DFT results

[r2SCAN meta-GGA] Fe2SiO4 [Fddd]: magnetic moment = 0.00 μB/formula unit
[r2SCAN meta-GGA] Y3Au4In2 [Amm2]: magnetic moment = 0.00 μB/formula unit
[r2SCAN+rVV10] Gd(OH)2Cl·H2O [P21/m, #11]: magnetic moment = 0.00 μB per formula unit
[r2SCAN+rVV10] CsPt2IrSe6 [P-31m, #162]: total magnetic moment = 0.00 μB per formula unit
[r2SCAN meta-GGA] ZrCoNi2 [P4/mmm, #123]: magnetic moment = 0.77 μB per formula unit
[r2SCAN+rVV10] C5H4 [P1, #1]: net moment per formula unit = 0.00 μB
[r2SCAN+rVV10] MoReS2Se2 [P-6m2, #187] (remark: another spin order may be lower): magnetic moment per formula unit = 0.76 μB
[r2SCAN meta-GGA] Ba2SrOs3Ir3B6 [I-4m2, #119]: total spin moment per formula unit = 0.00 μB